First-principles data

formula  symmetry  system  functional  remark  result
calcium aluminum telluride CaAl₂Te₄  P4/nbm, No. 125  electrons in the conduction band  r²SCAN with spin–orbit coupling  -  highest power factor normalised by the relaxation time at 300 K 4.1 ×10¹⁰ W/(m K² s); highest power factor normalised by the relaxation time at 600 K 13 ×10¹⁰ W/(m K² s); highest power factor normalised by the relaxation time at 900 K 24 ×10¹⁰ W/(m K² s)
MoInO₄F  C2/m, No. 12  holes  r²SCAN with spin–orbit coupling  The holes are so heavy that they may hop rather than move in bands, which the calculation assumes  highest power factor normalised by the relaxation time at 300 K 14 ×10¹⁰ W/(m K² s); highest power factor normalised by the relaxation time at 600 K 18 ×10¹⁰ W/(m K² s); highest power factor normalised by the relaxation time at 900 K 17 ×10¹⁰ W/(m K² s)
scandium niobium oxide ScNbO₄  C2/m, No. 12  electrons in the conduction band  HSE06 with spin–orbit coupling  -  highest power factor normalised by the relaxation time at 300 K 4.9 ×10¹⁰ W/(m K² s); highest power factor normalised by the relaxation time at 600 K 14 ×10¹⁰ W/(m K² s); highest power factor normalised by the relaxation time at 900 K 22 ×10¹⁰ W/(m K² s)
BaAsSe₂  C2, No. 5  holes  r²SCAN with spin–orbit coupling  -  highest power factor normalised by the relaxation time at 300 K 26 ×10¹⁰ W/(m K² s); highest power factor normalised by the relaxation time at 600 K 39 ×10¹⁰ W/(m K² s); highest power factor normalised by the relaxation time at 900 K 42 ×10¹⁰ W/(m K² s)
calcium gallium arsenide Ca₃Ga₂As₄  Pnnm, No. 58  electrons in the conduction band  r²SCAN with spin–orbit coupling  The undoped crystal's own electrons and holes change the coefficient by 10 μV/K or more up to 10¹⁹ per cm³ at 900 K, and the second set's often at heavier doping and lower temperature too. Those values hang on the gap, and on giving electrons and holes the same relaxation time. r2SCAN usually makes a gap too narrow. HSE06 gives these bands a gap of 0.77 eV  highest power factor normalised by the relaxation time at 300 K 12 ×10¹⁰ W/(m K² s); highest power factor normalised by the relaxation time at 600 K 26 ×10¹⁰ W/(m K² s); highest power factor normalised by the relaxation time at 900 K 38 ×10¹⁰ W/(m K² s)
La3YS6  R-3  electrons  HSE06 with spin–orbit coupling  -  highest power factor normalised by the relaxation time at 300 K 13 ×10¹⁰ W/(m K² s); highest power factor normalised by the relaxation time at 600 K 19 ×10¹⁰ W/(m K² s); highest power factor normalised by the relaxation time at 900 K 21 ×10¹⁰ W/(m K² s)
Al₁₂CaSi₄O₂₇  P3̄, No. 147  electrons in the conduction band  r²SCAN with spin–orbit coupling  -  highest power factor normalised by the relaxation time at 300 K 2.8 ×10¹⁰ W/(m K² s); highest power factor normalised by the relaxation time at 600 K 7.0 ×10¹⁰ W/(m K² s); highest power factor normalised by the relaxation time at 900 K 10 ×10¹⁰ W/(m K² s)
rock-salt YBi  Fm-3m  holes  r²SCAN with spin–orbit coupling  The undoped crystal's own electrons and holes change the coefficient by 10 μV/K or more up to 10²¹ per cm³ at 300 K, up to 10²¹ at 600 K and up to 10²¹ at 900 K, and the second set's often at heavier doping and lower temperature too. Those values, of which some even have their sign reversed, hang on the overlap, and on giving electrons and holes the same relaxation time. r2SCAN can close a real gap. HSE06 gives these bands no gap  highest power factor normalised by the relaxation time at 900 K 6e-05 ×10¹⁰ W/(m K² s)
Rb2PtC2  P-3m1  electrons  HSE06 with spin–orbit coupling  -  highest power factor normalised by the relaxation time at 300 K 12 ×10¹⁰ W/(m K² s); highest power factor normalised by the relaxation time at 600 K 32 ×10¹⁰ W/(m K² s); highest power factor normalised by the relaxation time at 900 K 51 ×10¹⁰ W/(m K² s)
BaS3O9  P21  holes  r²SCAN with spin–orbit coupling  The holes are so heavy that they may hop rather than move in bands, which the calculation assumes  highest power factor normalised by the relaxation time at 300 K 2.2 ×10¹⁰ W/(m K² s); highest power factor normalised by the relaxation time at 600 K 1.3 ×10¹⁰ W/(m K² s); highest power factor normalised by the relaxation time at 900 K 1.0 ×10¹⁰ W/(m K² s)
AgCuB₂F₈  P3̄m1, No. 164  electrons in the conduction band  HSE06 with spin–orbit coupling  -  highest power factor normalised by the relaxation time at 300 K 3.4 ×10¹⁰ W/(m K² s); highest power factor normalised by the relaxation time at 600 K 9.5 ×10¹⁰ W/(m K² s); highest power factor normalised by the relaxation time at 900 K 17 ×10¹⁰ W/(m K² s)
Ag2CuVTe4  P-42m  electrons  r²SCAN with spin–orbit coupling  The undoped crystal's own electrons and holes change the coefficient by 10 μV/K or more up to 10¹⁹ per cm³ at 600 K and up to 10²⁰ at 900 K, and the second set's often at heavier doping and lower temperature too. Those values, of which some even have their sign reversed, hang on the gap, and on giving electrons and holes the same relaxation time. r2SCAN usually makes a gap too narrow  highest power factor normalised by the relaxation time at 300 K 15 ×10¹⁰ W/(m K² s); highest power factor normalised by the relaxation time at 600 K 31 ×10¹⁰ W/(m K² s); highest power factor normalised by the relaxation time at 900 K 38 ×10¹⁰ W/(m K² s)
4H-ZnSe  -  electrons in the conduction band  HSE06 with spin–orbit coupling  -  highest power factor normalised by the relaxation time at 300 K 1.5 ×10¹⁰ W/(m K² s); highest power factor normalised by the relaxation time at 600 K 4.1 ×10¹⁰ W/(m K² s); highest power factor normalised by the relaxation time at 900 K 7.3 ×10¹⁰ W/(m K² s)
Ge4TeSe3  R3m  holes  HSE06 with spin–orbit coupling  -  highest power factor normalised by the relaxation time at 300 K 10 ×10¹⁰ W/(m K² s); highest power factor normalised by the relaxation time at 600 K 32 ×10¹⁰ W/(m K² s); highest power factor normalised by the relaxation time at 900 K 54 ×10¹⁰ W/(m K² s)
ZnWO4  C2/c  electrons  r²SCAN with spin–orbit coupling  -  highest power factor normalised by the relaxation time at 300 K 11 ×10¹⁰ W/(m K² s); highest power factor normalised by the relaxation time at 600 K 24 ×10¹⁰ W/(m K² s); highest power factor normalised by the relaxation time at 900 K 30 ×10¹⁰ W/(m K² s)
Al2SiO  I-42d  holes  HSE06 with spin–orbit coupling  -  highest power factor normalised by the relaxation time at 900 K with a Seebeck coefficient of magnitude no less than 100 microvolts per K 41 ×10¹⁰ W/(m K² s)